Calculated properties

[r2SCAN meta-GGA] Cs2Pd3Se4 (Fmmm, No. 69): volume of the unit cell = 1064 Å³, number of atoms in the cell = 36